Compound; Symmetry; System; Method; Remark; Result
MoIrRh₃Ni₃; P4̄m2, #115; -; PBEsol+DMFT; -; Sommerfeld coefficient γ 44.768 mJ/(mol K²)
niobium monophosphide (NbP); I4₁md, #109; -; r²SCAN; -; "specific heat (300 K) 0.351 kJ/(kg K); C_el 0.2 J/(mol K)"
CdGe₂Te₂I₂; P3̄m1, #164; -; a learned potential, harmonic, at constant volume, without any electrons' part, on a structure that the potential relaxed and DFT didn't; -; harmonic heat capacity at 298 K by a learned potential 170.8 J/(mol K)
ErIrBe₄; F4̄3m, #216; element: Ir; r2SCAN, harmonic; -; "edge wavenumber ratio ν_high/ν_low for the first gap in the r2SCAN lattice vibration spectrum (1 in the absence of a gap) 1.85; zero-point energy (r2SCAN) 65.5 meV/atom; vibrational entropy S_vib at 298 K (r2SCAN) 121.2 J/(mol K); mean vibration frequency of iridium atoms with the r²SCAN meta-GGA 106 cm^-1; mean force constant of Ir (r2SCAN) 148 N/m; RMS displacement of Ir along one axis at 0 K (r2SCAN) 0.0312 Å"
Pt₆Cu₂B; Fm3̄m, #225; -; r²SCAN; -; "convex hull distance ΔE_hull 41 meV/atom; cohesive energy per atom 5.50 eV per atom; electronic density of states at the Fermi level N(E_F) 0.78 per eV per atom; bare electronic specific heat coefficient γ 16.65 mJ/(mol K²); density 17.17 g/cm3; ΔH_f (incl. SOC) -0.129 eV per atom"
ZrV₂O₅; Cmcm, #63; -; PET-OMat, harmonic, on a structure that the potential relaxed and DFT didn't; -; "MLIP ratio of the top to the bottom of the first phonon gap (1 if gapless) 1; E_ZP (ML potential) 66.0 meV/atom; vibrational entropy at 298 K from a machine-learning potential 144.0 J/(mol K)"
HoPS; Pnma, #62; -; r²SCAN; -; "vibrational contribution to the entropy at 50 K 7.2 J/(mol K); vibrational contribution to the entropy at 100 K 25.5 J/(mol K); vibrational contribution to the entropy at 200 K 60.3 J/(mol K); vibrational contribution to the entropy at 298 K 86.1 J/(mol K); vibrational contribution to the entropy at 600 K 135.6 J/(mol K); vibrational contribution to the entropy at 1000 K 173.1 J/(mol K)"
amorphous Ga–Sb–Se (5 at.% Ga, 57 at.% Sb and 38 at.% Se); -; -; r2SCAN+rVV10; a learned potential made the glass; "vibrational entropy (300 K) 5.46 k_B per atom; zero-point vibrational energy 21.2 meV/atom"
Sc₃SeS₂; P3̄m1, #164; -; r2SCAN, harmonic; -; "edge wavenumber ratio ν_high/ν_low for the first gap in the r2SCAN lattice vibration spectrum (1 in the absence of a gap) 1.32; zero-point energy (r2SCAN) 37.2 meV/atom; vibrational entropy S_vib at 298 K (r2SCAN) 178.2 J/(mol K)"
SrAuAs; P63/mmc; -; PET-OMAD-S (machine-learned potential); -; "minimum optical phonon frequency ω_min at the Γ point (imaginary modes negative) 52.75 cm^-1; directionally averaged linear coefficient of thermal expansion (CTE) at 300 K 10.26 ppm/°C; linear thermal expansivity normal to the c-axis at 300 K 15.18 ppm/°C; linear thermal expansion coefficient parallel to the c axis at 300 K 0.416 ppm/°C; Grüneisen constant γ at 300 K 1.062; molar heat capacity at constant pressure and 300 K 73.53 J/(mol K)"
ordered Mg₀.₅Zn₂.₅Rh₂; C2/m, #12; -; r²SCAN; -; "convex hull distance ΔE_hull 18 meV/atom; cohesive energy per atom 3.53 eV per atom; electronic density of states at the Fermi level N(E_F) 0.19 per eV per atom; bare electronic specific heat coefficient γ 2.20 mJ/(mol K²); density 9.29 g/cm3"
SrRuIr2Ga4; R-3m; -; r²SCAN; -; "convex hull distance ΔE_hull 68 meV/atom; cohesive energy per atom 4.73 eV per atom; electronic density of states at the Fermi level N(E_F) 0.38 per eV per atom; bare electronic specific heat coefficient γ 7.12 mJ/(mol K²); density 10.01 g/cm3; ΔH_f (incl. SOC) -0.509 eV per atom"
B₂CS; I4̄2d, #122; -; r²SCAN; -; "vibrational contribution to the entropy at 50 K 0.0 J/(mol K); vibrational contribution to the entropy at 100 K 2.0 J/(mol K); vibrational contribution to the entropy at 200 K 12.8 J/(mol K); vibrational contribution to the entropy at 298 K 28.4 J/(mol K); vibrational contribution to the entropy at 600 K 75.2 J/(mol K); vibrational contribution to the entropy at 1000 K 119.6 J/(mol K)"
CoCuAl2; Fm-3m; -; PBEsol+DMFT; -; Sommerfeld coefficient γ 6.796 mJ/(mol K²)
Rb2UO4; I4/mmm; -; r²SCAN; -; "vibrational contribution to the entropy at 50 K 27.3 J/(mol K); vibrational contribution to the entropy at 100 K 77.7 J/(mol K); vibrational contribution to the entropy at 200 K 157.5 J/(mol K); vibrational contribution to the entropy at 298 K 214.2 J/(mol K); vibrational contribution to the entropy at 600 K 326.9 J/(mol K); vibrational contribution to the entropy at 1000 K 413.7 J/(mol K)"
Ni3Sb4; C2/m; at 2.5 GPa; PBEsol+DMFT; -; Sommerfeld coefficient γ 8.512 mJ/(mol K²)